First-principles data

NaSr2RuO6 (P21/c) by DFT-r2SCAN => hull distance 29 meV atom⁻¹, cohesion energy 4.80 eV per atom, total DOS at the Fermi energy 0.43 per eV per atom, unenhanced Sommerfeld coefficient γ 10.0 mJ/(mol K²), volumetric mass density 4.95 g/cc